{"formula": "orthorhombic ScTi₂N₃", "sg": "Immm", "xc": "r²SCAN", "phonon-limited resistivity at 300 K along the most conductive direction (r2SCAN) [μΩ cm]": 17.10}
{"formula": "monoclinic Ho₂Pt₈B", "sg": "Pm", "xc": "r²SCAN", "phonon-limited resistivity at 300 K along the most conductive direction (r2SCAN) [μΩ cm]": 40.82, "ρ_max/ρ_min over crystal directions in r2SCAN": 2.07, "Ziman resistivity ρe-ph at T = 77 K (r²SCAN) [μΩ cm]": 11.82, "phonon-limited temperature coefficient of resistivity α (r2SCAN, 300 K) [% per K]": 0.350, "Drude momentum relaxation time at T = 300 K calculated with r²SCAN [fs]": 9.1, "intraband plasma energy at the r2SCAN level [eV]": 3.08}
{"formula": "Ni2Be2P", "sg": "P3m1", "xc": "r²SCAN", "phonon-limited resistivity at 300 K along the most conductive direction (r2SCAN) [μΩ cm]": 11.65}
{"formula": "YZn10Al2", "sg": "Fmmm", "xc": "r²SCAN", "phonon-limited resistivity at 300 K along the most conductive direction (r2SCAN) [μΩ cm]": 14.24}